compound	space group	theory	remark	result
AgAuCdSiS4	I-4	r²SCAN0	-	unit cell volume 350.6 Å³; number of atoms in the cell 16
beta-elemental tantalum	P42/mnm	PBEsol	-	unit cell volume 542.1 Å³; number of atoms in the cell 30
potassium holmium yttrium selenide K3Ho2YSe6	C2/m	r²SCAN+rVV10	-	unit cell volume 678.0 Å³; number of formula units Z 2
oxygen monofluoride (OF)	C2	rev-vdW-DF2	-	unit cell volume 124.6 Å³; number of atoms in the cell 8
TaAsF8	P21/m	r²SCAN+D4	-	unit cell volume 298.4 Å³; number of formula units Z 2
La3HfN2	I4/mmm	mBEEF	-	unit cell volume 261.0 Å³; number of formula units Z 2
sodium silver manganese hydride NaAgMnH6	F-43m	MACE-MPA-0 (machine-learned potential)	-	unit cell volume (Z = 4) 346.6 Å³
In2AlGaSb3As	Cm	r²SCAN	-	unit cell volume 485.4 Å³; number of formula units Z 2
BiGa2O5	Pmc21	r²SCAN+rVV10	-	unit cell volume (32 atoms) 366.7 Å³; volume per atom 11.46 Å³
strontium zirconium oxide SrZr5O11	P21/c	r²SCAN	-	unit cell volume (68 atoms) 994.8 Å³
Pm30SnN30S	R-3	HSEsol	-	unit cell volume (hexagonal axes, 186 atoms) 3008 Å³; volume per atom 16.17 Å³
intermetallic CrPd3Au	C2/c	PBEsol	not the ground state	unit cell volume 296.8 Å³; number of atoms in the cell 20
niobium tungsten iridium oxide Nb2WIrO8	Imm2	MS1	-	unit cell volume 274.8 Å³; number of atoms in the cell 24
barium magnesium tin sulfide BaMgSnS4	Ama2	r²SCAN+rVV10	-	unit cell volume (28 atoms) 766.4 Å³
pyrite-type MgTe2	Pa-3	PBE	-	unit cell volume (12 atoms) 358.6 Å³
Ba3MgTe2S3	P63/m	r²SCAN+rVV10	-	unit cell volume 554.0 Å³; number of atoms in the cell 18
YZn5	F-43m	HSE06	-	unit cell volume 425.4 Å³; number of formula units Z 4; volume per atom 17.72 Å³
Ba6Ti4O13(O2)	P4/nmm	r²SCAN+rVV10	-	unit cell volume 696.5 Å³; number of formula units Z 2
intermetallic Ba4Mg3Au2	C2/m	r²SCAN	-	unit cell volume (Z = 2) 649.8 Å³; volume per atom 36.10 Å³
intermetallic HfIn	P4/mmm	r²SCAN+rVV10	-	unit cell volume 42.14 Å³; number of formula units Z 1
lithium chromium selenide LiCrSe2	Pnma	r²SCAN	-	unit cell volume (16 atoms) 289.6 Å³
tetragonal AgI	P4/nmm	r²SCAN+D4	-	unit cell volume (Z = 2) 127.2 Å³
TlMgCl3	Pnma	r²SCAN+rVV10	-	unit cell volume 481.4 Å³; number of formula units Z 4
intermetallic W2Ni	Cmmm	HSE06	-	unit cell volume 168.0 Å³; number of formula units Z 4